crystal	space group	system	lab value	functional	result
MgCd2ZnTe4	I-4	Zn on Mg's site, in the growth that favours it most	-	r2SCAN+rVV10 with HSE06 band edges	formation energy with Fermi level in mid gap 0.01 eV
Bi2SrS4	Cmcm	-	-	DFT-r2SCAN	median energy of the optical transitions 3.763 eV
AgNi2S4	P2/m	-	-	PBEsol+DMFT	largest lasting moment of a d shell in the paramagnet 0.096 μB; largest instantaneous moment of a d shell 1.118 μB; mass enhancement of the quasiparticles 1.119
Mg6RhIr2	P-3m1	-	-	DFT-r2SCAN	energy of formation -0.37 eV/atom
zinc antimonate	P4_2/mnm	-	-	DFT-r2SCAN	field gradient Vzz (Zn) 1.94 ×10²¹ V/m²; field gradient's asymmetry (Zn) 0.49; quadrupole coupling size (Zn) 5.72 MHz; highest NQR line (Zn) 1.65 MHz; field gradient Vzz (Sb) -4.28 ×10²¹ V/m²; field gradient's asymmetry (Sb) 0.14
sodium bromide(0001) slab	P6_3/mmc	-	NaBr (Fm-3m): surface energy 0.178 J/m² ((001) face, extrapolated to 0 K, cleavage or contact angle)	DFT-r2SCAN	surface energy 0.14 J/m2
CaMoN2	P63/mmc	-	-	SevenNet-0 (machine-learned potential)	energy of formation -0.92 eV/atom
CuNiCoS4	Imma	-	-	DFT-r2SCAN	mean Bader charge (Cu) 0.60 e; mean Bader charge (Ni) 0.75 e; mean Bader charge (Co) 0.81 e; mean Bader charge (S) -0.54 e